Crystal & Symmetry & System & Functional & Remark & Result \\
\hline
YMgCu2Ga2 & P-3m1 & - & r2SCAN meta-GGA & - & bulk modulus 89 GPa \\
C4 Hf2 Ta1 W1 & C2/m, monoclinic & - & DFT-LDA & - & density of states within about 0.2 eV of the Fermi level 0.317 states/eV per atom \\
Ca3 Li2 O6 Pu1 & C2/m, monoclinic & - & r2SCAN meta-GGA & - & electron density of states mass 16 m_e; effective density of conduction states at 300 K 1.5e+21 per cm³; distance to the next conduction band of its spin 0.48 eV; hole mass 22 m_e; hole density of states mass 11 m_e; effective density of valence states at 300 K 9.2e+20 per cm³ \\
In1 N2 Y1 & Pmn21, orthorhombic & - & DFT-LDA & - & theoretical band gap 1.13 eV \\
Cu1 Na2 P1 & Cmcm, orthorhombic & - & HSE06 hybrid DFT & - & theoretical band gap 1.32 eV \\
SrWN3 & P1 & - & r2SCAN meta-GGA & signs depend on the cell's orientation & piezoelectric strain coefficient (d21) 2.3 pC/N; piezoelectric strain coefficient (d22) -8.9 pC/N; piezoelectric strain coefficient (d23) 0.5 pC/N; piezoelectric strain coefficient (d24) 7.7 pC/N; piezoelectric strain coefficient (d25) 1.1 pC/N; piezoelectric strain coefficient (d26) 5.3 pC/N \\
IrSiS & P21 & - & r2SCAN meta-GGA & - & refractive indices for light polarised (at θ = 87° from z and φ = 0° from x) 3.726; refractive indices for light polarised (along b) 3.729; refractive indices for light polarised (at θ = 3° from z and φ = 180° from x) 3.800 \\
Ag3 Al2 In1 Se6 & I-4, tetragonal & n-type carriers & HSE06 with spin–orbit coupling & - & Seebeck coefficient at 600 K (doping 1e+18 per cm³) -348 μV/K; Seebeck coefficient at 600 K (doping 1e+19 per cm³) -165 μV/K; Seebeck coefficient at 600 K (doping 1e+20 per cm³) -47 μV/K \\
As2 Cs2 Ga1 K1 & Ibam, orthorhombic & - & r2SCAN+rVV10 & - & energy above hull 0.0 meV/atom; cohesive energy 2.57 eV/atom; density 4.29 g/cm³ \\
C10H2CuF12O4 & P-1 & at 3 GPa & DFT-LDA & - & net moment 0.03 μB per atom \\
ordered Cd0.375Zn0.625S & P3m1, trigonal & - & DFT (PBEsol) & - & hole mass (harmonic mean over directions) 0.524 m_e; shear modulus (Hill average) 25.72 GPa; Young's modulus (Hill average) 68.74 GPa; elastic constant C11 103.7 GPa; elastic constant C12 53.56 GPa \\
double perovskite Ca2FeOsO6 & P21/c, monoclinic & neutral F interstitial defect, 40-atom cell & DFT (PBEsol) & doubtful & net spin moment of the cell 9 μB; largest spin moment on one atom 3.549 μB \\
Rb2GeOSe2 & C2/m & - & r2SCAN+rVV10 shifted to the HSE06 gap & - & refractive index at long wavelengths 1.91; electronic permittivity 3.63; refractive index at 589 nm 1.97; birefringence at long wavelengths 0.277; birefringence at 589 nm 0.329; Abbe number 18 \\
Si4 Y5 & P41212, tetragonal & - & r2SCAN meta-GGA & - & states at the Fermi level per eV per atom of its element (Y 4d) 1.12; states at the Fermi level per eV per atom of its element (Si 3p) 0.22 \\
C5H5NO2 & P212121 & - & r2SCAN+rVV10 & - & theoretical band gap 3.89 eV \\
ordered Ge0.25Si0.75O2 & P3221, trigonal & n-type carriers & HSE06 with spin–orbit coupling & - & Seebeck coefficient at 900 K (doping 1e+18 per cm³) -555 μV/K; Seebeck coefficient at 900 K (doping 1e+19 per cm³) -358 μV/K; Seebeck coefficient at 900 K (doping 1e+20 per cm³) -173 μV/K \\